[PET-MAD-S 1.6 (machine-learned potential)] CuZn4Ca in No. 65: unit cell volume (Z = 2) = 197.6 Å³, volume per atom = 16.46 Å³
[PET-OMat-S (machine-learned potential)] Bi2PdLa in No. 129: unit cell volume (Z = 2) = 221.7 Å³, volume per atom = 27.71 Å³
[PBE+D3(BJ)] Sc2F3Br3 in No. 146: conventional cell volume (hexagonal axes, 24 atoms) = 555.0 Å³, volume per atom = 23.12 Å³
[r²SCAN] Al4ZnP4S in No. 160: cell volume V (hexagonal axes, Z = 3) = 611.3 Å³